DFT results

- Pd4Cu3Ag2 in Immm: PET-MAD-S 1.6 (machine-learned potential) E_form 0.0 eV atom⁻¹
- SrRhAs2 in Imm2: r²SCAN E_form -0.9 eV atom⁻¹
- MgIrZn2 in I-4m2: r²SCAN E_form -0.3 eV atom⁻¹
- Nb2PdSn2 in Pbcm: GGA-PBEsol E_form -0.3 eV atom⁻¹